{"formula": "hexagonal NbN(10-10)/C-type Lu2O3(110) stack", "xc": "r²SCAN+rVV10", "minimum distance across the interface d_min [angstrom]": 1.87, "potential step due to the interface dipole [eV]": 3.04}
{"formula": "tetragonal Ti3Ge(110)/rhombohedral Al2O3(01-12) stack", "xc": "r²SCAN+rVV10", "minimum distance across the interface d_min [angstrom]": 2.03, "potential step due to the interface dipole [eV]": 0.57}
{"formula": "Pnma ThS2(100) on Fd-3m Si(100)", "xc": "r²SCAN+rVV10", "minimum distance across the interface d_min [angstrom]": 2.13}
{"formula": "orthorhombic ZrSi(001)/tetragonal BaS3(101) stack", "xc": "r²SCAN+rVV10", "minimum distance across the interface d_min [angstrom]": 2.16, "potential step due to the interface dipole [eV]": -0.01}
{"formula": "Pnma Ni3B(001) on P42/nmc ZrO2(101)", "xc": "r²SCAN+rVV10", "minimum distance across the interface d_min [angstrom]": 1.92, "potential step due to the interface dipole [eV]": 0.619}
{"formula": "tetragonal Mo5Si3(100)/4H SiC(10-10) stack", "xc": "r²SCAN+rVV10", "minimum distance across the interface d_min [angstrom]": 1.97, "potential step due to the interface dipole [eV]": -0.58}
{"formula": "monoclinic Ir4Si5(001)/rhombohedral InSe(0001) stack", "xc": "r²SCAN+rVV10", "minimum distance across the interface d_min [angstrom]": 2.39, "potential step due to the interface dipole [eV]": 0.08}
{"formula": "cubic Ag2O(100)/tetragonal BaZrN2(001) stack", "xc": "r²SCAN+rVV10", "minimum distance across the interface d_min [angstrom]": 2.10, "potential step due to the interface dipole [eV]": 2.73}